Computed values

Formula & Space group & Theory & Result \\
\hline
cesium sodium iron oxide CsNaFe$_{2}$O$_{4}$ & R$\bar{3}$ & r²SCAN+U & maximum on-site magnetic moment 3.70 Bohr magnetons; magnetization 0.00 T; energy of the lowest non-ferromagnetic order relative to the ferromagnetic state -319 meV per magnetic atom \\
magnesium nickel nitride Mg$_{2}$NiN$_{2}$ & I4/mmm & DFT-PBE & volume per atom 12 Å³ per atom \\
zirconium molybdenum silicide ZrMoSi$_{2}$ & R$\bar{3}$m & DFT-PBEsol & volume per atom 17 Å³ per atom \\
lithium iron iodide Li$_{2}$FeI$_{4}$ & P$\bar{4}$2m & DFT-r2SCAN & crystallographic density D$_{x}$ 3.84 g/cm3; crystal binding energy relative to isolated atoms 2.76 eV per atom \\